1. tetragonal Ga2Sn in I4/mmm: DFT-r2SCAN volume 21.2 Å³ per atom